## CaZrZn (I4/mmm)
r²SCAN results
real part of the dielectric function at 633 nm: -6.7
dielectric loss factor ε″ at 633 nm wavelength: 19

## Sn5In (P-1)
r²SCAN results
C24: -15.3 GPa
C25: 0.7 GPa
C26: 1.0 GPa
C34: -10.6 GPa
C35: 1.3 GPa
C36: 0.8 GPa

## Ga2Mg2Se4S (P-3m1), calculated at 600 K
r2SCAN+rVV10 results
100 × F_cubic/F_harmonic at classical thermal displacements: 27
four-phonon percentage of the total scattering rate of heat-carrying phonons: 15
percent of lattice heat conduction due to interband phonon tunneling: 9

## Nb8KO14 (Pbam)
r²SCAN results
partial DOS of Nb 4d states at EF per eV and Nb atom: 0.32
partial DOS of O 2p states at EF per eV and O atom: 0.035

## CoFe7 (P4/mmm)
r²SCAN results
pressure shift rate of the highest-frequency vibrational mode: 3.4 cm-1/GPa
Grüneisen parameter γi of the highest-wavenumber mode: 1.99
minimum mode Grüneisen parameter γ_min (ω ≥ 50 cm-1): 1.21
incompressibility: 180 GPa

## RuAl(111) [Pm-3m] deposited on SrTa2O6(101) [Pnma]
r2SCAN+rVV10 results
shortest interatomic distance across the interface: 1.87 angstrom
interfacial dipole shift: 2.04 eV

## PdSc4C2 (Cmcm)
r²SCAN results
average Bader charge of Sc: 1.59 e
average Bader charge of Pd: -1.87 e
average Bader charge of C: -2.24 e

## BiLa4NS2 (Cmcm)
r2SCAN+rVV10 results
imaginary part of the interband dielectric function at 0.5 eV: 31
imaginary part of the interband dielectric function at 0.75 eV: 14
imaginary part of the interband dielectric function at 1 eV: 7.6
imaginary part of the interband dielectric function at 1.25 eV: 7.3
imaginary part of the interband dielectric function at 1.5 eV: 4.9
imaginary part of the interband dielectric function at 2 eV: 5.1